{"compound": "La2Pd4Ga3Si", "space_group": "P-4m2", "method": "r2SCAN+SOC", "cell volume V [Å³]": 193.0, "number of formula units Z": 1}
{"compound": "orthorhombic Mo4TaW", "space_group": "Cmmm, No. 65", "method": "PET-MAD-S 1.6 (machine-learned potential)", "cell volume V (12 atoms) [Å³]": 193.4, "volume per atom [Å³]": 16.11}